Computed values

PET-MAD-S 1.6+D3(BJ) (machine-learned potential) predicts that PbCl2-type strontium fluoride has a unit-cell volume of 175.0 Å³ and a number of formula units Z of 4. r²SCAN+U gives KNiPuF6 in P312 a cell volume of 159.5 Å³, a number of formula units Z of 1 and a volume per atom of 17.72 Å³. r²SCAN+rVV10 predicts that alpha-CW2 in P-3m1 has a unit cell volume of 37.45 Å³ and a number of atoms in the cell of 3. DFT (PBEsol) predicts that Sn2HfSiO8 in Cmmm has a unit cell volume (24 atoms) of 265.7 Å³ and a volume per atom of 11.07 Å³.